First-principles data

- 6H-SiC (000-1) covered by NiAs2: r2SCAN with HSE06 band edges (remark: this method failed its lab check) Φ_Bn 1.20 eV, Φ_Bp 1.71 eV
- RuAl (110)/rhombohedral oxyfluoride-type YOF (0001) stack: r2SCAN+rVV10 with HSE06 band edges Φ_Bn 3.07 eV
- cubic HfB12 (110)/cubic TiNiSn (110): r2SCAN+rVV10 with HSE06 band edges (remark: this method failed a lab check: a barrier's change between two metals on one substrate) Φ_Bn 0.0812 eV, Φ_Bp 0.514 eV
- cubic Ca (110)/hexagonal BaNiO3 (10-10): r2SCAN+rVV10 with HSE06 band edges (remark: this method failed a lab check: a barrier's change between two metals on one substrate) Φ_Bn 0.625 eV, Φ_Bp 2.57 eV
- fcc Ni (100)/ferroelectric orthorhombic HfO2 (100): r2SCAN+rVV10 with HSE06 band edges (remark: this method failed a lab check: a barrier's change between two metals on one substrate) Φ_Bn 1.73 eV, Φ_Bp 4.31 eV; vs experimental value: Ni on HfO2: Schottky barrier for electrons = 3.4 eV (ALD film on (100) Si, internal photoemission)
- face-centered cubic Au (111)/zinc-blende BN (110): r2SCAN+rVV10 with HSE06 band edges (remark: this method failed a lab check: a barrier's change between two metals on one substrate) Φ_Bn 2.21 eV, Φ_Bp 3.58 eV; vs experimental value: Au on BN (cubic): Schottky barrier for holes = 3.1 eV (p-type)
- R-3m PtCoO2(11-20) on P42/mnm ZnSb2O6(100): r2SCAN+rVV10 with HSE06 band edges (remark: this method failed a lab check: a barrier's change between two metals on one substrate) Φ_Bn 0.321 eV, Φ_Bp 2.49 eV
- Ga_Si substitutional impurity at the Pt2Si(001)∥Si(001) interface, 1.69×10¹⁴ cm⁻²: HSE06 hybrid DFT (remark: another sort of site lies lower; an idealized interface; the same calculation in r2SCAN failed its lab check) barrier height for electrons (Φ_B,n) 0.46 eV, φ_B,p 0.69 eV
- B2 PrCd (100)/tetragonal SrTiN2 (001): r2SCAN+rVV10 with HSE06 band edges (remark: this method failed a lab check: a barrier's change between two metals on one substrate; 4f levels left out) Φ_Bn -0.17 eV, Φ_Bp 2.09 eV
- pyrite CoS2 (100)/tetragonal Cu2CdSnS4 (001): r2SCAN+rVV10 with HSE06 band edges (remark: this method failed a lab check: a barrier's change between two metals on one substrate) Φ_Bn 0.396 eV, Φ_Bp 0.674 eV
- hexagonal Zn (0001)/tetragonal KN3 (100): r2SCAN+rVV10 with HSE06 band edges (remark: this method failed a lab check: a barrier's change between two metals on one substrate) Φ_Bn 2.58 eV, Φ_Bp 2.94 eV
- face-centered cubic Al (110)/monoclinic InTaO4 (010), coincidence cell 2: r2SCAN+rVV10 with HSE06 band edges (remark: this method failed a lab check: a barrier's change between two metals on one substrate) Φ_Bn 0.742 eV, Φ_Bp 4.62 eV
- hexagonal TaS2 (0001)/hexagonal CdS (10-10): r2SCAN+rVV10 with HSE06 band edges (remark: this method failed a lab check: a barrier's change between two metals on one substrate) Φ_Bn 1.56 eV, Φ_Bp 0.628 eV
- monolayer WSSe (Se side down)/Ni (111) interface: r2SCAN+rVV10 with HSE06 band edges (remark: this method failed a lab check: a barrier's change between two contacts, against spectra) Φ_Bn 0.905 eV, Φ_Bp 1.025 eV
- 3C-SiC (100) covered by CrB2: r2SCAN with HSE06 band edges (remark: this method failed its lab check) Φ_Bn 1.17 eV, Φ_Bp 1.05 eV
- a-Zr0.7Sr0.3O1.7 on a 4H-SiC substrate: r2SCAN with hybrid band edges (remark: a learned potential made the glass; this method failed a lab check: barrier for electrons) electron injection barrier 0.515 eV
- hexagonal YSi2 (10-10)/orthorhombic CaCl2 (100): r2SCAN+rVV10 with HSE06 band edges (remark: this method failed a lab check: a barrier's change between two metals on one substrate) Φ_Bn 2.95 eV, Φ_Bp 4.10 eV
- cubic V3Ge (100)/orthorhombic GeSe (100): r2SCAN+rVV10 with HSE06 band edges (remark: this method failed a lab check: a barrier's change between two metals on one substrate) Φ_Bn 0.40 eV, Φ_Bp 0.93 eV
- Pd(111) on YOF(0001) (rhombohedral oxyfluoride structure): r2SCAN+rVV10 with HSE06 band edges Φ_Bn 3.79 eV
- monolayer SnS2 on Cu(100): r2SCAN+rVV10 with HSE06 band edges (remark: the sheet didn't stay whole; this method failed a lab check: a barrier's change between two contacts, against spectra) Φ_Bn 0.757 eV, Φ_Bp 1.71 eV
- monolayer SnSe/NbS2 interface: r2SCAN+rVV10 with HSE06 band edges (remark: this method failed a lab check: a barrier's change between two contacts, against spectra) Φ_Bn 1.539 eV, Φ_Bp 0.006 eV
- cubic FeCo (110)/cubic Li2Te (111): r2SCAN+rVV10 with HSE06 band edges (remark: this method failed a lab check: a barrier's change between two metals on one substrate) Φ_Bn 0.97 eV, Φ_Bp 1.95 eV
- AlSb (001) covered by TiZn2: r2SCAN with HSE06 band edges (remark: this method failed its lab check) Φ_Bn 0.86 eV, Φ_Bp 0.71 eV
- Rh(001) on CaMoO4(001) (scheelite structure): r2SCAN+rVV10 with HSE06 band edges Φ_Bn 1.03 eV
- face-centered cubic Au (100)/orthorhombic MgTe2O5 (010): r2SCAN+rVV10 with HSE06 band edges (remark: this method failed a lab check: a barrier's change between two metals on one substrate) Φ_Bn 1.55 eV, Φ_Bp 1.72 eV
- ZnO (000-1) covered by VN: r2SCAN with HSE06 band edges (remark: this method failed its lab check) Φ_Bn -0.43 eV, Φ_Bp 2.93 eV
- TaIr on AlGaAs2(001): r2SCAN with HSE06 band edges (remark: this method failed its lab check) Φ_Bn 0.68 eV, Φ_Bp 1.06 eV
- tetragonal Ti5Se4 (100)/cubic VFeSb (110): r2SCAN+rVV10 with HSE06 band edges (remark: this method failed a lab check: a barrier's change between two metals on one substrate) Φ_Bn 0.74 eV, Φ_Bp 0.71 eV
- N-terminated diamond (100) covered by Nb3Ga2: r2SCAN with HSE06 band edges (remark: this method failed its lab check) Φ_Bn 3.85 eV, Φ_Bp 1.45 eV
- a-Al2Zr2O7 on a monolayer MoTe2 substrate: r2SCAN with hybrid band edges (remark: a learned potential made the glass; this method failed its lab check) electron injection barrier 1.435 eV, hole injection barrier 3.525 eV
- hexagonal YSi2 (10-10)/B1 MgO (100): r2SCAN+rVV10 with HSE06 band edges (remark: this method failed a lab check: a barrier's change between two metals on one substrate) Φ_Bn 3.51 eV, Φ_Bp 3.19 eV
- δ-TaNi3 (010)/cubic Li2S (111): r2SCAN+rVV10 with HSE06 band edges (remark: this method failed a lab check: a barrier's change between two metals on one substrate) Φ_Bn 1.15 eV, Φ_Bp 3.17 eV